DFT results

formula; symmetry; functional; result
thortveitite-type Mg₂As₂O₇; C2/m; PBEsol; "volume of the conventional unit cell 260.8 Å³; number of atoms in the cell 22"
Ta2Au3; Fmmm; PBEsol; "volume of the conventional unit cell 340.2 Å³; number of atoms in the cell 20"
trigonal Ho₃AsSeS; P3m1; r2SCAN+rVV10; volume of the conventional unit cell (6 atoms) 133.9 Å³
Li8V2O9; P-1; r2SCAN; volume of the conventional unit cell (Z = 1) 197.0 Å³
hexagonal YNi₂Al₃; P6/mmm; PBE; volume of the conventional unit cell (6 atoms) 95.88 Å³
monoclinic W₃TiS₄Te₄; Pm; r2SCAN+D3(BJ); "volume of the conventional unit cell 266.9 Å³; number of atoms in the cell 12"
monoclinic Li₃TaSe₃S; Cm; HSE06; volume of the conventional unit cell (16 atoms) 389.1 Å³
orthorhombic Mo₄SiCN₂; Pmm2; rMS-RPBEl; volume of the conventional unit cell (Z = 1) 91.16 Å³
monoclinic TaTi₃Si₄; Pm; PBEsol; volume of the conventional unit cell (8 atoms) 116.7 Å³
Ni21InB20; Pm-3m; r2SCAN; volume of the conventional unit cell (42 atoms) 359.9 Å³
orthorhombic NbMnB; Cmcm; r2SCAN; volume of the conventional unit cell (Z = 4) 148.4 Å³
tetragonal Mn₂NiAl; P4/mmm; r2SCAN+rVV10; "volume of the conventional unit cell 153.7 Å³; number of atoms in the cell 12"
rhombohedral CaCe₂ZrO₆; R-3; MACE-MPA-0 (machine-learned potential); "volume of the conventional unit cell (hexagonal axes, Z = 3) 465.4 Å³; volume per atom 15.51 Å³"
AlSb; P42/mnm; AM05; "volume of the conventional unit cell 250.2 Å³; number of atoms in the cell 8; volume per atom 31.27 Å³"
YRhBi; Pnma; r2SCAN; volume of the conventional unit cell (Z = 4) 269.0 Å³
monoclinic Li₂Al₂SeS₃; Pc; r2SCAN+rVV10; "volume of the conventional unit cell 326.4 Å³; number of formula units Z 2"
rhombohedral LaYAs₂; R-3m; r2SCAN+rVV10; volume of the conventional unit cell (hexagonal axes, Z = 3) 322.6 Å³
zinc-blende AlP; F-43m; PBE; volume of the conventional unit cell (8 atoms) 166.9 Å³
cubic Cu₃ZnMn₄O₁₂; Im-3; r2SCAN+U; volume of the conventional unit cell (Z = 2) 367.2 Å³
TaNO; C2/m; r2SCAN; volume of the conventional unit cell (24 atoms) 324.4 Å³
monoclinic AgAlSSe; Cc; MACE-MPA-0 (machine-learned potential); "volume of the conventional unit cell (Z = 4) 377.7 Å³; volume per atom 23.61 Å³"
tetragonal Hf₂TaNbC₄; I-4m2; r2SCAN; "volume of the conventional unit cell 188.2 Å³; number of formula units Z 2"
rhombohedral NaLuSe₂; R-3m; HSE06; "volume of the conventional unit cell (hexagonal axes) 297.9 Å³; number of formula units Z 3; volume per atom 24.83 Å³"
orthorhombic BaTm₂S₄; Pnma; HSE06; "volume of the conventional unit cell 696.6 Å³; number of atoms in the cell 28"